According to r2SCAN, V11Ge8 (Pnma) has a heat of formation of -0.39 eV atom⁻¹.
According to r2SCAN, monoclinic Bi2CeLi3S6 (C2/m, monoclinic) has an average electron effective mass of 1.40 m_0.
According to r2SCAN, tetragonal Ba3Bi2O5Sc2Zn2 (I4/mmm, tetragonal) has a crystal density of 6.82 g cm⁻³ and an E_coh of 4.95 eV atom⁻¹.
At the r2SCAN level, hexagonal Sn3ZnZr5 (P6_3/mcm, hexagonal) shows a CIELAB lightness L* of 75, a CIELAB a* of 0.00, a b* coordinate in CIELAB colour space of 3 and a chroma in the CIE L*a*b* colour space of 3.